First-principles data

Compound; Space group; Case; Theory; Volume [A^3/atom]
ZrMoC2; P63/mmc; no spin; r2SCAN; 11.4